Calculated properties

With r²SCAN+rVV10, we obtain for C11H8FeN4O7 (P-1) a net magnetization of 0.1 μ_B/atom.
With r²SCAN+U+rVV10, we obtain for TlMnCrCl6 (P312) a net magnetization of 0.9 μ_B/atom.
Calculations on CoMnSe4Zn2 (P-42m) ([001] axis strained by +1.5%, remaining dimensions unchanged) with SCAN yield a net magnetization of 1.0 μ_B/atom.
Calculations on K3Mg2Se6U (C2/m) with r²SCAN+rVV10 yield a net magnetization of 0.0 μ_B/atom.
Calculations on F6TiY (Fm-3m) ((110) biaxial strain, ε = -0.5%) with r2SCAN yield a net magnetization of 0.1 μ_B/atom.
Calculations on Ca4N9Ta3Ti2 (P-3m1) with r2SCAN yield a net magnetization of 0.0 μ_B/atom.
Calculations on Ca3NiO6Ti (R-3c) (same cell size and shape as Ca3NiMnO6) with r2SCAN yield a net magnetization of 0.2 μ_B/atom.
Calculations on Cu4NiSe4 (I-42m) with r2SCAN yield a net magnetization of 0.0 μ_B/atom.
With r2SCAN, we obtain for Hf3C2Sb (P63/mmc) a net magnetization of 0.0 μ_B/atom.
Calculations on Cu2La2Tl (Cmmm) with PBEsol yield a net magnetization of 0.0 μ_B/atom.
Calculations on C7ScY12 (R-3) with r2SCAN yield a net magnetization of 0.1 μ_B/atom.
With r2SCAN, we obtain for Ge6IrSr2Zn (P4mm) a net magnetization of 0.0 μ_B/atom.
Calculations on InIrLa (Pnma) with r2SCAN yield a net magnetization of 0.0 μ_B/atom.
With r²SCAN+U+rVV10, we obtain for Cl9Mn2PdTl3 (P-3m1) a net magnetization of 0.0 μ_B/atom.
Calculations on B4Co4La6LiNaZn2 (P4mm) with r²SCAN+rVV10 (remark: the magnetic order is undecided) yield a net magnetization of 0.0 μ_B/atom.
Calculations on MnS4Ti2 (C2/m) with r2SCAN yield a net magnetization of 0.4 μ_B/atom.
With r²SCAN+rVV10, we obtain for K2MnTe4Zn2 (C2/m) a net magnetization of 0.0 μ_B/atom.
With r2SCAN, we obtain for TiCuAl (Imma) a net magnetization of 0.4 μ_B/atom.
With r²SCANh, we obtain for Be15HgS8Te8 (C2) a net magnetization of 0.0 μ_B/atom.
With r2SCAN, we obtain for C2CrSc2 (C2/m) a net magnetization of 0.0 μ_B/atom.
Calculations on pseudo-hollandite Cr5Se8Tl with revPBE (remark: in its own antiferromagnetic order) yield a net magnetization of 0.0 μ_B/atom.
With r²SCAN+rVV10, we obtain for CaS3 (Aea2) a net magnetization of 0.0 μ_B/atom.
With r2SCAN, we obtain for AsPr3Se2 (P-3m1) (remark: 4f moments left out) a net magnetization of 0.0 μ_B/atom.
With r²SCAN+U, we obtain for FeLaMnO6Sr (Cm) a net magnetization of 0.8 μ_B/atom.
With r2SCAN, we obtain for TaPt2 (I4/mmm) a net magnetization of 0.0 μ_B/atom.
Calculations on Na3Li3Lu4O9 (Cm) with HSE06 yield a net magnetization of 0.0 μ_B/atom.
Calculations on FeO6PaV2 (P1) with r²SCAN+U yield a net magnetization of 0.0 μ_B/atom.
With r²SCAN+U, we obtain for PdF2-type CoF2 a net magnetization of 0.0 μ_B/atom.
Calculations on Be3Mn12Nb8Zn (P2/m) with PBEsol yield a net magnetization of 0.0 μ_B/atom.
Calculations on ScSbSe3 (R3m) with optB86b-vdW yield a net magnetization of 0.0 μ_B/atom.
Calculations on Ca2CoGe5La4 (P21/m) with r2SCAN yield a net magnetization of 0.0 μ_B/atom.
Calculations on Br8K6Pu (R-3) with r²SCAN+rVV10 yield a net magnetization of 0.4 μ_B/atom.